DFT results

PBE run on Cu3PSb [Pmm2] finished: volume of the unit cell (5 atoms) = 87.48 Å³
r2SCANh run on AgAlTe2 (silver aluminum telluride) [I-42d] finished: volume of the unit cell (16 atoms) = 490.1 Å³
r2SCAN+rVV10 run on Cs2BeMn2Te4 [Ibam] finished: unit cell volume = 1187 Å³, number of atoms in the cell = 36
BEEF-vdW run on NiAs-type platinum monobismuthide finished: volume of the unit cell = 98.41 Å³, number of formula units Z = 2
HISS run on Ti2C [P-3m1] finished: cell volume V (3 atoms) = 38.90 Å³
r2SCAN+rVV10 run on Nb7O12F9 [R3] finished: unit cell volume (hexagonal axes, Z = 3) = 1274 Å³, volume per atom = 15.17 Å³
PBEsol run on CoNiCu [P3m1] finished: cell volume (3 atoms) = 32.05 Å³
HSE06 run on brownmillerite-type Sr2In2O5 finished: cell volume = 559.8 Å³, number of atoms in the cell = 36
r2SCAN run on Tl2Cu2CrSe4 [C2/m] finished: cell volume V (Z = 2) = 401.6 Å³
LDA run on Cd3S2Te [Imm2] finished: cell volume (Z = 2) = 325.4 Å³, volume per atom = 27.12 Å³
r2SCAN run on BaIr2O6 [P21/m] finished: conventional cell volume (Z = 2) = 260.3 Å³, volume per atom = 14.46 Å³
r2SCAN run on AcPd2 [Cmcm] finished: unit cell volume (12 atoms) = 273.4 Å³, volume per atom = 22.78 Å³
PBEsol run on In2AlPAs2 [P-3m1] finished: unit-cell volume = 122.4 Å³, number of formula units Z = 1
PBEsol run on cubic PTO finished: cell volume (5 atoms) = 60.30 Å³
r2SCAN+rVV10 run on AgSbSe3 [Pnma] finished: unit cell volume (Z = 4) = 540.6 Å³
LDA run on BaZnAg3 [I4mm] finished: unit cell volume = 220.3 Å³, number of atoms in the cell = 10
r2SCAN run on Sc2InYN4 [P4mm] finished: volume of the unit cell = 101.2 Å³, number of formula units Z = 1
revPBE run on Ni2OSe [R-3m] finished: unit cell volume (hexagonal axes, Z = 3) = 149.3 Å³
HSE03 run on ZrPtPdIn [F-43m] finished: volume of the unit cell = 286.2 Å³, number of atoms in the cell = 16, volume per atom = 17.89 Å³
r2SCAN+U+rVV10 run on BaNi3V2O8(OH)2 [R-3m] finished: unit cell volume (hexagonal axes, Z = 3) = 617.8 Å³
r2SCAN+U run on BaFe2Nb2(PO4)6 [P21/c] finished: cell volume V = 977.2 Å³, number of formula units Z = 2
r2SCAN+rVV10 run on SnSi2S6 [Fdd2] finished: cell volume V = 1809 Å³, number of atoms in the cell = 72
rev-vdW-DF2 run on α-germanium selenide [Pnma] finished: unit cell volume (8 atoms) = 187.1 Å³, volume per atom = 23.39 Å³
r2SCAN run on Al2WO6 [P42/mnm] finished: volume of the unit cell = 173.2 Å³, number of atoms in the cell = 18
PBEsol run on Zr4Ta2SiC4 [C2/m] finished: conventional cell volume (Z = 2) = 313.7 Å³
r2SCAN run on HgCdPCl2 [C2/m] finished: unit cell volume = 480.2 Å³, number of formula units Z = 4
r2SCAN run on CaAg6Au6 [Immm] finished: volume of the unit cell (26 atoms) = 497.4 Å³
r2SCAN+U run on cubic double perovskite Ba2CeIrO6 finished: cell volume V = 600.4 Å³, number of atoms in the cell = 40
SevenNet-l3i5 (machine-learned potential) run on CoPtPdNi [Cmmm] finished: volume of the conventional unit cell = 216.2 Å³, number of atoms in the cell = 16
r2SCAN+rVV10 run on SiNF [Pmn21] finished: unit cell volume (Z = 2) = 67.32 Å³
PBEsol run on YPt2Ge2 [I4/mmm] finished: cell volume = 181.1 Å³, number of atoms in the cell = 10, volume per atom = 18.11 Å³
r2SCAN+rVV10 run on ThRhGe3 [I4mm] finished: volume of the conventional unit cell (10 atoms) = 192.0 Å³, volume per atom = 19.20 Å³